DFT results

trigonal C1 N2 Ta1 W2 (P3m1) | PBEsol | cell volume V (6 atoms): 62.35 Å³ | volume per atom: 10.39 Å³
rhombohedral Ca1 Se2 Y1 (R-3m) | PBEsol | cell volume V (hexagonal axes): 286.2 Å³ | number of formula units Z: 3 | volume per atom: 23.85 Å³